DFT results

We ran PET-OMAD-S (machine-learned potential) on Pb₂Ge₃C (space group Cm) (at 2 GPa) and found that its volume per atom is 23 Å^3/atom.
We ran MS1 on Rb₃LuCl₆ (space group R3̄) and found that its volume per atom is 36 Å^3/atom.
We ran r2SCAN+U on Rb₃Ag₂NiF₉ (space group P3̄m1) and found that its volume per atom is 15 Å^3/atom.
When SrNiRhSi₂ (space group I4̄m2) is calculated with r2SCAN, the volume per atom is 17 Å^3/atom.
We ran PBEsol on Ba₄RhAsCl₂ (space group P2/m) and found that its volume per atom is 33 Å^3/atom.
When LaPtPdIn (space group R3m) is calculated with PET-OMat-S (machine-learned potential), the volume per atom is 23 Å^3/atom.
When Ca₂CuNiGe₂ (space group P4̄m2) is calculated with MS-B86bl, the volume per atom is 20 Å^3/atom.
We ran PET-OMat-S+D3(BJ) (machine-learned potential) on MgCdSe₂ (space group R3m) and found that its volume per atom is 27 Å^3/atom.